The 2p3/2 core orbital of manganese in MnO₄Se (Cmcm) was studied in HSE06, where its BE relative to the VBM equals 638.04 eV. Within r²SCAN, the Ge 3d core level of GeSiO4 (P3121) (reference: germanium, in space group 227) is found to have a BE relative to the VBM of 28.78 eV, a ΔBE of -0.58 eV, an initial-state BE shift of -2.20 eV and a core-hole screening contribution to the binding energy shift of 1.62 eV.